Calculated properties

LiAlCl2Br2 (space group Cm, no. 8) by PBE+D3(BJ) → unit cell volume (Z = 2) 272.0 Å³
WOsPt (space group Pnma, no. 62) by r2SCAN → unit cell volume 178.6 Å³, number of atoms in the cell 12
KSnAs (space group P6_3mc, no. 186) by PET-MAD-S 1.6 (machine-learned potential) → volume of the conventional unit cell 188.7 Å³, number of formula units Z 2
MnN (space group I4/mmm) by HSE03 → volume of the conventional unit cell (Z = 2) 37.72 Å³
YFeSi (space group P4/nmm) by PBEsol → conventional cell volume (Z = 2) 102.8 Å³, volume per atom 17.14 Å³
Al6N3PAs2 (space group Cm) by revPBE+D3(BJ) → unit cell volume 353.7 Å³, number of formula units Z 2
ScTiTaMoC4 (space group P-6m2, no. 187) by r2SCAN → unit cell volume (Z = 2) 173.9 Å³, volume per atom 10.87 Å³
Be3HgZn3Te7 (space group R3m) by PBEsol → cell volume V (hexagonal axes) 1103 Å³, number of formula units Z 3, volume per atom 26.27 Å³
RbEuO2 (space group R-3m, no. 166) by r2SCAN → unit-cell volume (hexagonal axes) 216.0 Å³, number of formula units Z 3, volume per atom 18.00 Å³
C4H4O2 (space group P2_1, no. 4) by HSE06+D3 → unit-cell volume 204.1 Å³, number of formula units Z 2
Y4As2Se3 (space group C2/m, no. 12) by r2SCAN+rVV10 → cell volume V (Z = 12) 2883 Å³
MgMoO4 (space group C2/m, no. 12) by r2SCAN → unit cell volume 460.3 Å³, number of atoms in the cell 24, volume per atom 19.18 Å³
SnSi5C6 (space group P3m1, no. 156) by r2SCAN → unit cell volume 134.8 Å³, number of formula units Z 1
TiCu3S4 (space group I-42m, no. 121) by r2SCAN → unit-cell volume 294.2 Å³, number of atoms in the cell 16
Pb3ZnSe4 (space group R-3m) by PBEsol → unit cell volume (hexagonal axes) 615.7 Å³, number of atoms in the cell 24
Zn5S4Te (space group I-4m2, no. 119) by r2SCAN → unit cell volume 424.1 Å³, number of formula units Z 2
LaHg (space group R-3m, no. 166) by PET-MAD-S 1.6 (machine-learned potential) → cell volume V (hexagonal axes) 178.0 Å³, number of atoms in the cell 6
La2Al3C (space group Imm2, no. 44) by PBEsol → cell volume 249.7 Å³, number of formula units Z 2
PtCoSi2 (space group Pmc2_1, no. 26) by PBEsol → unit cell volume 105.1 Å³, number of atoms in the cell 8
C5FeSe5 (space group C2/c, no. 15) by rVV10 → unit cell volume (Z = 4) 1070 Å³, volume per atom 24.31 Å³
Nb2SC MAX phase by PET-MAD-S 1.6 (machine-learned potential) → cell volume V (Z = 2) 111.8 Å³, volume per atom 13.97 Å³
BaCa4Zn (space group P4/mmm) by SOGGA → volume of the conventional unit cell (Z = 1) 222.2 Å³, volume per atom 37.03 Å³
Ba2SrCaNb4O12 (space group I4/mmm) by MACE-MPA-0 (machine-learned potential) → volume of the conventional unit cell (40 atoms) 552.6 Å³
SiSn (space group R-3m, no. 166) by GFN1-xTB (tight binding) → unit cell volume (hexagonal axes, 12 atoms) 317.8 Å³, volume per atom 26.48 Å³
BaTa2Se5S (space group Cm, no. 8) by r2SCAN → volume of the conventional unit cell (18 atoms) 543.0 Å³
HfTiSi (space group Fmmm, no. 69) by r2SCAN → conventional cell volume 408.5 Å³, number of atoms in the cell 24, volume per atom 17.02 Å³
BaEuTi2O5 (space group I4mm, no. 107) by PBEsol → conventional cell volume 474.8 Å³, number of formula units Z 4, volume per atom 13.19 Å³
Sn4HgSeTe4 (space group R3m, no. 160) by PBEsol → cell volume V (hexagonal axes, 30 atoms) 876.1 Å³
KNbN2 (space group Fd-3m, no. 227) by PBEsol → volume of the conventional unit cell 679.5 Å³, number of atoms in the cell 32
MoIr3 (space group Cmcm, no. 63) by SevenNet-l3i5 (machine-learned potential) → unit cell volume (16 atoms) 235.8 Å³
Ta3Te (space group P4/nmm) by r2SCAN → volume of the unit cell 169.4 Å³, number of formula units Z 2, volume per atom 21.18 Å³
MoRu2 (space group P63/mmc) by r2SCAN → cell volume V (Z = 2) 85.08 Å³, volume per atom 14.18 Å³